At the Stillinger-Weber (force field) level, wurtzite cadmium(II) telluride in P6_3mc, #186 shows a unit-cell volume of 135.9 Å³ and a number of formula units Z of 2. According to HSE06, LaMnBiO6 in P312, #149 (remark: not the ground state) has a unit-cell volume (9 atoms) of 123.6 Å³ and a volume per atom of 13.74 Å³. At the r²SCAN level, Ag7MgAl7TcF32 in P1, #1 shows a unit-cell volume of 591.8 Å³, a number of formula units Z of 1 and a volume per atom of 12.33 Å³. At the PET-OMat-S (machine-learned potential) level, TaNbVN3 in P3m1, #156 shows a unit-cell volume of 61.66 Å³ and a number of formula units Z of 1. At the PET-OMAD-S (machine-learned potential) level, epsilon-Cu3Sn in Pmmn shows a unit-cell volume of 110.3 Å³ and a number of atoms in the cell of 8. According to GGA-PBE, ordered Ge0.5Si0.5O2 in C222_1, #20 has a unit-cell volume of 367.2 Å³ and a number of atoms in the cell of 24. At the LDA level, NaAlS2 in C2/c, #15 shows a unit-cell volume of 319.3 Å³, a number of atoms in the cell of 16 and a volume per atom of 19.96 Å³. At the r2SCAN+rVV10 level, K2TlAs5S9 in P1, #1 shows a unit-cell volume of 451.4 Å³ and a number of atoms in the cell of 17.